| crystal | space group | method | remark | total spin moment per formula unit [μB] |
|---|---|---|---|---|
| Mn2SSe | C222 | RPBE | - | 0.00 |
| CsVSi2O6 | Pmn21, no. 31 | r2SCAN | another spin order may be lower | 2.0 |
| Ti8MoIr | P4/m | r2SCAN | - | 0.00 |
| Gd(OH)3 (gadolinium trihydroxide) | R3c, no. 161 | r²SCAN+rVV10 | - | 0.00 |
| Mg2SnN | P63/mmc | r2SCAN | - | 0.00 |
| MoAlGe | P3212, no. 153 | r2SCAN | - | 0.00 |
| KTlIn2Te4 | I422, no. 97 | r²SCAN+rVV10 | - | 0.00 |
| Sr2AlNbO6 (strontium aluminum niobate) | Fm-3m, no. 225 | r2SCAN | - | 0.00 |